Formula & Space group & System & Theory & Remark & S (900 K, doping 1e+18 cm⁻³) [μV/K] & S (900 K, doping 1e+19 cm⁻³) [μV/K] & S (900 K, doping 1e+20 cm⁻³) [μV/K] & S (900 K, doping 1e+21 cm⁻³) [μV/K] \\
\hline
BaNi2S4 & P21/m & electrons & r2SCAN with spin–orbit coupling & The undoped crystal's own electrons and holes change the coefficient by 10 μV/K or more up to 10¹⁸ per cm³ at 600 K and up to 10¹⁹ at 900 K, and the second set's often at heavier doping and lower temperature too. Those values hang on the gap, and on giving electrons and holes the same relaxation time. r2SCAN usually makes a gap too narrow. HSE06 gives these bands a gap of 1.95 eV & -345 & -442 & -326 & -135 \\
CaAg2GeSe4 & I222 & conduction-band electrons & r2SCAN with spin–orbit coupling & The undoped crystal's own electrons and holes change the coefficient by 10 μV/K or more up to 10¹⁸ per cm³ at 300 K, up to 10¹⁹ at 600 K and up to 10²⁰ at 900 K, and the second set's often at heavier doping and lower temperature too. Those values hang on the gap, and on giving electrons and holes the same relaxation time. r2SCAN usually makes a gap too narrow. HSE06 gives these bands a gap of 0.63 eV & -11 & -95 & -190 & -95 \\
InGa3O6 & P-1 & p-type transport & r2SCAN with spin–orbit coupling & The holes are so heavy that they may hop rather than move in bands, which the calculation assumes & 862 & 664 & 465 & 266 \\
BaPdS2 & Cmcm & electrons & r2SCAN with spin–orbit coupling & The undoped crystal's own electrons and holes change the coefficient by 10 μV/K or more up to 10¹⁹ per cm³ at 600 K and up to 10²⁰ at 900 K, and the second set's often at heavier doping and lower temperature too. Those values hang on the gap, and on giving electrons and holes the same relaxation time. r2SCAN usually makes a gap too narrow. HSE06 gives these bands a gap of 1.19 eV & -118 & -148 & -249 & -139 \\